Computed values

According to PBE0-1/3, Si substituting for N in Hf2N2Se (space group P63/mmc) (1 in 16) has a net spin magnetic moment per cell of 1 μB and a highest spin moment of any atom of 0.170 μB.

At the BEEF-vdW level, a neutral Hg vacancy defect (site 2 of 2) in Hg2Cd4SSe5 (space group R3, no. 146) (24-site supercell) (remark: doubtful: the moment doesn't fit the electron count, so bands are partly filled on this k-mesh) shows a net spin magnetic moment per cell of 1.389 μB and a highest spin moment of any atom of 0.159 μB.

At the r²SCAN level, a neutral Ga vacancy defect (site 4 of 5) in AlGa5P3Sb3 (space group Pmm2, no. 25) (24-site supercell) (remark: doubtful: the moment doesn't fit the electron count, so bands are partly filled on this k-mesh) shows a net spin magnetic moment per cell of 1.719 μB and a highest spin moment of any atom of 0.275 μB.

At the TASK level, a substitutional O impurity at the F site in francium sodium thallium fluoride (Fr2NaTlF6) (space group Fm-3m, no. 225) (O doping level: 4.17%) shows a net spin magnetic moment per cell of 0.995 μB and a highest spin moment of any atom of 0.835 μB.

According to mBEEF, a substitutional Ir impurity at the Fe site in lithium lanthanum iron oxide (LiLa2FeO6) (space group R-3, no. 148) (1 of 4 replaced) (remark: not the ground state) has a net spin magnetic moment per cell of 11 μB and a highest spin moment of any atom of 2.398 μB.

At the HSE06 level, a substitutional Ga impurity at the Hg site in HgAg2SiS4 (space group I-42m, no. 121) (1 of 4 replaced) (remark: doubtful) shows a net spin magnetic moment per cell of 0.500 μB and a highest spin moment of any atom of 0.142 μB.

According to LDA (VWN), a neutral In self-interstitial in intermetallic Ir3In7 (space group Im-3m, no. 229) (40-site supercell) (remark: doubtful) has a net spin magnetic moment per cell of 0.000 μB and a highest spin moment of any atom of 0.000 μB.

According to r²SCAN, a neutral Al vacancy (6-fold site) in NiAl2O4 (space group Imma) (28-atom cell) has a net spin magnetic moment per cell of 5 μB and a highest spin moment of any atom of 1.132 μB.

At the LDA level, As substituting for Se in CsNa2SbSe4 (space group I-42m) (1 in 16) shows a net spin magnetic moment per cell of 1 μB and a highest spin moment of any atom of 0.284 μB.

According to r2SCAN+rVV10, a substitutional P impurity at the Zn site in zinc aluminate spinel (1 of 8 replaced) has a net spin magnetic moment per cell of 1 μB and a highest spin moment of any atom of 0.241 μB.

According to GGA-PBEsol, a substitutional Ge impurity at the Al site in AlIn5N5As (space group P3m1, no. 156) (1 of 4 replaced) (remark: doubtful: the moment doesn't fit the electron count, so bands are partly filled on this k-mesh) has a net spin magnetic moment per cell of 0.556 μB and a highest spin moment of any atom of 0.071 μB.

At the r2SCAN+D3(BJ) level, a substitutional vanadium impurity at the W site (next to 5 S and 1 Te) in a sheet of W2S3Te (1 of 12 replaced) shows a net spin magnetic moment per cell of 1 μB and a highest spin moment of any atom of 0.630 μB.

At the rVV10 level, a substitutional Mn impurity at the Sb site (site 1 of 3) in SbTe (space group P-3m1, no. 164) (1 of 18 replaced) (remark: doubtful: the moment doesn't fit the electron count, so bands are partly filled on this k-mesh) shows a net spin magnetic moment per cell of 4.222 μB and a highest spin moment of any atom of 4.015 μB.

At the MS-PBEl level, a neutral interstitial H atom in copper aluminum fluoride (CuAlF6) (space group R-3, no. 148) (32-site supercell) shows a net spin magnetic moment per cell of 7 μB and a highest spin moment of any atom of 1.201 μB.

According to LDA+U, a substitutional Fe impurity at the S site in SO3 (sulfur(VI) oxide) (space group P2_1/c, no. 14) (1 of 8 replaced) has a net spin magnetic moment per cell of 2 μB and a highest spin moment of any atom of 1.610 μB.

According to SCAN+rVV10, a substitutional vanadium impurity at the Ti site in magnesium zirconium titanium oxide (Mg2ZrTiO6) (space group P4mm, no. 99) (1 of 4 replaced) has a net spin magnetic moment per cell of 0.999 μB and a highest spin moment of any atom of 0.991 μB.

At the r2SCAN+rVV10 level, Fe substituting for Zn (site 3 of 4) in MgZn2O3 (space group Amm2) (1 in 8) shows a net spin magnetic moment per cell of 4.062 μB and a highest spin moment of any atom of 3.432 μB.

At the rVV10 level, a substitutional Pb impurity at the Ga site (site 4 of 4) in Ga4SeS3 (space group C2/m, no. 12) (1 of 24 replaced) (remark: doubtful: the moment doesn't fit the electron count, so bands are partly filled on this k-mesh) shows a net spin magnetic moment per cell of 0.746 μB and a highest spin moment of any atom of 0.098 μB.

At the PBEsol+SOC level, a neutral Al vacancy defect (next to 1 P and 3 Sb) in Al3InP3Sb (space group R3m, no. 160) (32-site supercell) (remark: doubtful) shows a net spin magnetic moment per cell of 0.975 μB.

According to r²SCAN, a neutral As vacancy defect in a sheet of AsSe2 (30-site supercell) (remark: doubtful: the moment doesn't fit the electron count, so bands are partly filled on this k-mesh) has a net spin magnetic moment per cell of 0.500 μB and a highest spin moment of any atom of 0.054 μB.

According to r2SCAN+rVV10, a substitutional Ca impurity at the Mg site in magnesium nickel oxide (MgNi2O4) (space group I4_1/amd, no. 141) (1 of 4 replaced) has a net spin magnetic moment per cell of 8 μB and a highest spin moment of any atom of 0.896 μB.

At the r²SCAN level, a substitutional Mn impurity at the Al site (site 2 of 3) in gallium aluminum nitride (Ga4Al3N7) (space group Cm, no. 8) (Mn doping level: 16.7%) shows a net spin magnetic moment per cell of 4 μB and a highest spin moment of any atom of 3.327 μB.

According to r2SCAN+rVV10, a substitutional Pb impurity at the Ag site (8-fold site) in rubidium silver sulfide (Rb2Ag4S3) (space group C2/m, no. 12) (Pb doping level: 12.5%) (remark: doubtful) has a net spin magnetic moment per cell of 0.200 μB and a highest spin moment of any atom of 0.033 μB.

According to r²SCAN, a substitutional Zr impurity at the Nb site in CsNbCl6 (caesium hexachloroniobate(V)) (space group R-3m, no. 166) (1 of 4 replaced) has a net spin magnetic moment per cell of 1 μB and a highest spin moment of any atom of 0.109 μB.